[DFT-r2SCAN] rhombohedral BaBiO3 (R-3): volume of the conventional unit cell (hexagonal axes, Z = 6) = 497.4 Å³